Simulation summary

With PBEsol+DMFT, we obtain for V2Pt3S6Se4 in P3m1 an electronic specific-heat coefficient γ of 65.30 mJ/(mol K²).

Calculations on MoOBr$_2$ in C2/m, no. 12 with PBEsol+DMFT yield an electronic specific-heat coefficient γ of 5.328 mJ/(mol K²).

With PBEsol+DMFT, we obtain for a (110) surface slab of TiRh$_2$Al$_3$ (~8 Å thick, indexed on the ordered crystal's axes, outermost Al replaced by Ru) an electronic specific-heat coefficient γ of 19.242 mJ/(mol K²).

Calculations on FeCoB2 in Imm2 with PBEsol+DMFT yield an electronic specific-heat coefficient γ of 7.228 mJ/(mol K²).